Calculated properties

Crystal & Space group & Functional & Remark & Result \\
\hline
MgNiSi2O6 & #15 & r2SCAN+U & without LO-TO splitting & highest zone-center phonon frequency 1052 cm⁻¹ \\
Ta4Ru5Al & #123 & PET-OMat-S (machine-learned potential) & - & shear modulus (Hill average) 73.73 GPa; Young's modulus (Hill average) 200.1 GPa; elastic constant C11 337.7 GPa; elastic constant C12 181.9 GPa; elastic constant C13 195.1 GPa; elastic constant C33 286.5 GPa \\